## lithium metaphosphate (space group No. 167)
LDA results
cell volume (hexagonal axes, Z = 6): 292.2 Å³
volume per atom: 9.742 Å³

## AlB2-type LuB2 (space group P6/mmm)
r2SCAN+D3 results
volume of the conventional unit cell (3 atoms): 32.94 Å³
volume per atom: 10.98 Å³

## Cu2Na2Si2O7 (space group No. 5)
r²SCAN results
unit cell volume: 311.0 Å³
number of formula units Z: 2

## TaZr4C4 (space group No. 87)
r²SCAN results
unit cell volume (18 atoms): 252.5 Å³

## Ta5Ge3 (space group No. 140)
r²SCAN results
conventional cell volume: 528.0 Å³
number of formula units Z: 4

## Ni2LiP2 (space group No. 139)
PET-OMAD-S (machine-learned potential) results
cell volume V (10 atoms): 126.5 Å³

## Y6C3Br4Cl2 (space group No. 2)
r2SCAN+D3(BJ) results
conventional cell volume: 346.5 Å³
number of atoms in the cell: 15
volume per atom: 23.10 Å³

## Pt4TiZr2Si4 (space group No. 71)
HISS results
unit-cell volume (22 atoms): 346.9 Å³
volume per atom: 15.77 Å³

## MnNa3Cl5 (space group No. 140)
GGA-PBEsol results
volume of the conventional unit cell (36 atoms): 830.3 Å³

## scheelite-type HfSiO4 (space group I41/a)
r²SCAN results
unit cell volume (24 atoms): 233.0 Å³

## SbTaO4 (space group No. 65)
CHGNet 0.3.0 (machine-learned potential) results
volume of the unit cell: 166.7 Å³
number of atoms in the cell: 12

## matlockite-type gadolinium oxychloride
r²SCAN results
unit cell volume: 104.6 Å³
number of formula units Z: 2

## SnCu2Li (space group No. 194)
GGA-PBEsol results
cell volume V (8 atoms): 117.8 Å³
volume per atom: 14.72 Å³

## Cu2NiSr (space group No. 160)
vdW-DF-cx results
unit-cell volume (hexagonal axes, Z = 3): 223.9 Å³

## InAgKCsCl6 (space group No. 131)
PET-OMat-S (machine-learned potential) results
unit-cell volume: 602.0 Å³
number of atoms in the cell: 20

## LiNaAg2Se2 (space group P-3m1)
PET-OMAD-S (machine-learned potential) results
cell volume: 119.3 Å³
number of atoms in the cell: 6

## W2O3S3 (space group No. 35)
rev-vdW-DF2 results
volume of the conventional unit cell (Z = 2): 372.2 Å³

## Ti4NiMg3N8 (space group No. 115)
r²SCAN results
unit cell volume: 152.6 Å³
number of atoms in the cell: 16
volume per atom: 9.540 Å³

## strontium aluminate (space group No. 11)
SevenNet-0 (machine-learned potential) results
conventional cell volume (14 atoms): 160.3 Å³

## Hf3Si2 (space group No. 127)
MS-B86bl results
cell volume V: 178.5 Å³
number of atoms in the cell: 10
volume per atom: 17.85 Å³

## NiAs-type titanium monosulfide
MACE-MPA-0 (machine-learned potential) results
unit cell volume: 59.36 Å³
number of formula units Z: 2

## AlMo3 (space group No. 71)
GGA-PBE results
volume of the conventional unit cell (Z = 2): 124.4 Å³
volume per atom: 15.55 Å³

## Rh3V2Mg (space group No. 123)
r2SCAN+rVV10 results
cell volume (Z = 1): 83.07 Å³

## NiTiAs (space group No. 62)
GGA-PBEsol results
conventional cell volume: 161.1 Å³
number of atoms in the cell: 12